According to r²SCAN, Ni2PdSi (nickel palladium silicide) in Cmcm has a nearest neighbours (Ni–Si) of 2.29 Å and a nearest neighbours (Pd–Si) of 2.42 Å. According to r2SCAN+U, RaNiAtO6 in C2 has a nearest neighbours (Ni–O) of 1.87 Å, a nearest neighbours (At–O) of 1.97 Å and a nearest neighbours (Ra–O) of 2.75 Å. At the r²SCAN level, the Mo-Re compound Mo5Re24 in I-43m shows a nearest neighbours (Re–Re) of 2.46 Å, a nearest neighbours (Mo–Re) of 2.70 Å and a nearest neighbours (Mo–Mo) of 2.99 Å. At the r²SCAN level, HgZn2NpO6 in P-1 shows a nearest neighbours (Zn–O) of 1.89 Å, a nearest neighbours (Np–O) of 1.94 Å and a nearest neighbours (Hg–O) of 2.00 Å. According to r2SCAN+rVV10, Rb4NaTl3Br8 (rubidium sodium thallium bromide) in R-3m has a nearest neighbours (Na–Br) of 3.14 Å, a nearest neighbours (Tl–Br) of 3.30 Å and a nearest neighbours (Rb–Br) of 3.36 Å. According to r²SCAN, BaNdZn3GaO7 in P63mc has a nearest neighbours (Ga–O) of 1.84 Å, a nearest neighbours (Zn–O) of 1.92 Å, a nearest neighbours (Nd–O) of 2.35 Å and a nearest neighbours (Ba–O) of 2.75 Å. At the r²SCAN level, the Ca-La-Mg compound Ca3LaMg4 in P4/mmm shows a nearest neighbours (Ca–Mg) of 3.43 Å and a nearest neighbours (La–Mg) of 3.47 Å. At the r²SCAN level, the Zr-Zn-Al compound ZrZnAl in P-6m2 shows a nearest neighbours (Zn–Al) of 2.49 Å and a nearest neighbours (Zr–Zn) of 2.97 Å. According to r²SCAN, the Mg-Ni-Ag compound Mg5NiAg2 in Pbam has a nearest neighbours (Mg–Ni) of 2.62 Å and a nearest neighbours (Mg–Ag) of 2.82 Å. At the r2SCAN+rVV10 level, HgSbAs in P3m1 shows a nearest neighbours (Sb–As) of 2.75 Å and a nearest neighbours (Hg–As) of 3.02 Å. At the r2SCAN+rVV10 level, Ag2HgSiTe2Se2 in Fmm2 shows a nearest neighbours (Si–Se) of 2.29 Å, a nearest neighbours (Si–Te) of 2.53 Å, a nearest neighbours (Ag–Se) of 2.61 Å and a nearest neighbours (Hg–Te) of 2.78 Å. According to r2SCAN+U, Rb3PuF6 in P21/c has a nearest neighbours (Pu–F) of 2.28 Å and a nearest neighbours (Rb–F) of 2.73 Å. At the r²SCAN level, the Y-Mg-Cu compound Y4MgCu5 in P4/mmm shows a nearest neighbours (Mg–Cu) of 2.80 Å and a nearest neighbours (Y–Cu) of 2.98 Å. At the r2SCAN+rVV10 level, PbSnTe2 in R-3m shows a nearest neighbours (Sn–Te) of 3.17 Å and a nearest neighbours (Pb–Te) of 3.24 Å. According to r²SCAN, La2Pt3Al4Si2 (lanthanum platinum aluminum silicide) in Cmmm has a nearest neighbours (Pt–Si) of 2.43 Å, a nearest neighbours (Pt–Al) of 2.54 Å and a nearest neighbours (La–Si) of 3.21 Å. According to r²SCAN, Sc2InGe2 (scandium indium germanide) in P4/mbm has a nearest neighbours (Ge–Ge) of 2.48 Å, a nearest neighbours (In–Ge) of 2.80 Å and a nearest neighbours (Sc–Ge) of 2.81 Å. According to r²SCAN, the Ti-Ni-Al compound Ti2Ni9Al in P4/mmm has a nearest neighbours (Ni–Al) of 2.49 Å, a nearest neighbours (Ni–Ni) of 2.49 Å and a nearest neighbours (Ti–Ni) of 2.50 Å. At the r²SCAN level, actinium oxychloride in P4/nmm shows a nearest neighbours (Ac–O) of 2.48 Å and a nearest neighbours (Ac–Cl) of 3.24 Å. At the r²SCAN level, NbVGaC (niobium vanadium gallium carbide) in P-6m2 shows a nearest neighbours (V–C) of 2.03 Å, a nearest neighbours (Nb–C) of 2.18 Å, a nearest neighbours (V–Ga) of 2.70 Å and a nearest neighbours (Nb–Ga) of 2.83 Å. According to r²SCAN, the Y-Ir-Pd-In compound Y3Ir2PdIn3 in P-62m has a nearest neighbours (Pd–In) of 2.75 Å, a nearest neighbours (Ir–In) of 2.84 Å and a nearest neighbours (Y–Ir) of 2.99 Å. At the r2SCAN+U level, Eu2ScMoO6 (europium scandium molybdenum oxide) in P21/c shows a nearest neighbours (Mo–O) of 2.01 Å, a nearest neighbours (Sc–O) of 2.07 Å and a nearest neighbours (Eu–O) of 2.38 Å. According to r2SCAN+rVV10, FeVTe2 (iron vanadium telluride) in Pmna has a nearest neighbours (Fe–Fe) of 2.34 Å, a nearest neighbours (Fe–Te) of 2.60 Å and a nearest neighbours (Fe–V) of 2.69 Å. According to r²SCAN, ZrVB3 (zirconium vanadium boride) in Cmcm has a nearest neighbours (B–B) of 1.80 Å, a nearest neighbours (V–B) of 2.28 Å and a nearest neighbours (Zr–B) of 2.47 Å. At the r2SCAN+rVV10 level, HgSnAs2 (mercury tin arsenide) in I-42d shows a nearest neighbours (Sn–As) of 2.62 Å and a nearest neighbours (Hg–As) of 2.64 Å. At the r²SCAN level, ordered Ca3Mg1.5Zn0.5 in P21/m shows a nearest neighbours (Ca–Zn) of 3.07 Å, a nearest neighbours (Mg–Mg) of 3.24 Å and a nearest neighbours (Ca–Mg) of 3.29 Å. According to r2SCAN+rVV10, the Pt-Pb-Bi compound PtPb3Bi in P42/mnm has a nearest neighbours (Pt–Pt) of 2.80 Å, a nearest neighbours (Pt–Bi) of 2.82 Å and a nearest neighbours (Pt–Pb) of 2.94 Å. At the r²SCAN level, the Yb-Cu-In compound Yb2Cu2In in P4/mbm shows a nearest neighbours (Cu–Cu) of 2.43 Å, a nearest neighbours (Yb–Cu) of 2.87 Å and a nearest neighbours (Cu–In) of 2.97 Å. According to r2SCAN+rVV10, Ag2ZnAlSe4 in I-4 has a nearest neighbours (Al–Se) of 2.39 Å, a nearest neighbours (Zn–Se) of 2.43 Å and a nearest neighbours (Ag–Se) of 2.60 Å. At the r2SCAN+rVV10 level, ordered RbYbSb0.5P0.5 in P4mm shows a nearest neighbours (Yb–P) of 2.86 Å, a nearest neighbours (Yb–Sb) of 3.10 Å, a nearest neighbours (Rb–Sb) of 3.57 Å and a nearest neighbours (Rb–P) of 3.69 Å. At the r2SCAN+rVV10 level, Tm2HgSe4 (thulium mercury selenide) in Fd-3m shows a nearest neighbours (Hg–Se) of 2.66 Å and a nearest neighbours (Tm–Se) of 2.80 Å. At the r2SCAN+rVV10 level, C10H13Cl3CoN4 in Cc shows a nearest neighbours (N–H) of 1.01 Å, a nearest neighbours (C–H) of 1.08 Å, a nearest neighbours (C–N) of 1.33 Å, a nearest neighbours (Co–N) of 2.01 Å, a nearest neighbours (H–Cl) of 2.18 Å and a nearest neighbours (Co–Cl) of 2.25 Å. According to r2SCAN+rVV10, Co3Bi2Se2 (cobalt bismuth selenide) in C2/m has a nearest neighbours (Co–Se) of 2.28 Å and a nearest neighbours (Co–Bi) of 2.57 Å.